[r²SCAN+DMFT at 600 K with a fixed double counting, paramagnetic] MnFe5 (#191), double counting: fixed, bands: r2scan, kelvin: 600: DMFT-calculated electronic gap of the paramagnet = 0.0 eV, largest dynamically screened local magnetic moment along a single axis in the paramagnetic phase (DMFT) = 3.89 μ_B, largest unscreened (instantaneous) local moment along one axis within DMFT = 3.99 μ_B
[r²SCAN+DMFT at 600 K with a fixed double counting, paramagnetic] Ti4Mn (#87), double counting: fixed, bands: r2scan, kelvin: 600: DMFT-calculated electronic gap of the paramagnet = 0.0 eV, DFT+DMFT mass enhancement factor = 1.15, Sommerfeld constant per formula unit calculated within DMFT = 14.0 mJ/(mol K²), largest dynamically screened local magnetic moment along a single axis in the paramagnetic phase (DMFT) = 0.12 μ_B, largest unscreened (instantaneous) local moment along one axis within DMFT = 1.70 μ_B
[r²SCAN+DMFT at 600 K with a fixed double counting, paramagnetic] Co6BeSi12 (#8): DMFT-calculated electronic gap of the paramagnet = 0.0 eV, DFT+DMFT mass enhancement factor = 1.10, Sommerfeld constant per formula unit calculated within DMFT = 11.0 mJ/(mol K²), largest unscreened (instantaneous) local moment along one axis within DMFT = 1.26 μ_B, largest dynamically screened local magnetic moment along a single axis in the paramagnetic phase (DMFT) = 0.03 μ_B
[r²SCAN+DMFT at 600 K with a fixed double counting, paramagnetic] Nb2VMn3 (#166), double counting: fixed, bands: r2scan, kelvin: 600: DMFT-calculated electronic gap of the paramagnet = 0.0 eV, DFT+DMFT mass enhancement factor = 1.48, Sommerfeld constant per formula unit calculated within DMFT = 24.8 mJ/(mol K²), largest dynamically screened local magnetic moment along a single axis in the paramagnetic phase (DMFT) = 0.57 μ_B, largest unscreened (instantaneous) local moment along one axis within DMFT = 2.07 μ_B
[PBEsol+DMFT at 600 K with a fixed double counting, paramagnetic] Nb3SiC (Cmcm): DMFT-calculated electronic gap of the paramagnet = 0.0 eV, DFT+DMFT mass enhancement factor = 1.08, Sommerfeld constant per formula unit calculated within DMFT = 6.9 mJ/(mol K²), largest unscreened (instantaneous) local moment along one axis within DMFT = 1.71 μ_B, largest dynamically screened local magnetic moment along a single axis in the paramagnetic phase (DMFT) = 0.10 μ_B
[r²SCAN+DMFT at 600 K with a fixed double counting, paramagnetic] L10 FePd (P4/mmm), double counting: fixed, bands: r2scan, kelvin: 600: DMFT-calculated electronic gap of the paramagnet = 0.0 eV, largest dynamically screened local magnetic moment along a single axis in the paramagnetic phase (DMFT) = 2.71 μ_B, largest unscreened (instantaneous) local moment along one axis within DMFT = 2.88 μ_B